First-principles data

YCoZn2 [Cmcm] by r2SCAN meta-GGA -> plasma frequency 2.92 eV, rms Fermi velocity 3.54 ×10⁵ m/s, resistivity times mean free path 22.1 ×10⁻¹⁶ Ω m², lowest plasma frequency 2.31 eV, highest plasma frequency 3.46 eV, resistivity times mean free path along best axis 15.3 ×10⁻¹⁶ Ω m²